DFT results

According to HSE06, ScBaLiF6 (space group P-31c, trigonal) has a theoretical band gap of 9.45 eV.
At the r²SCAN level, ZnAuZr (space group P63/mmc, hexagonal) shows an EFG asymmetry (Zr) of 0.00, a Vzz at the Zn nucleus of 6.63 ×10²¹ V/m² and an EFG asymmetry (Zn) of 0.00.
According to HSE06, InSiSe3 (space group P-31m) has a theoretical band gap of 1.64 eV.
At the r²SCAN level, Rh3YGe2 (space group Imma, orthorhombic) shows an optical absorption per unit volume of a small spherical particle in water between 400 and 700 nm of 17 μm²/μm³ and an optical absorption per unit volume of a small spherical particle in water between 700 and 1350 nm of 4.2 μm²/μm³.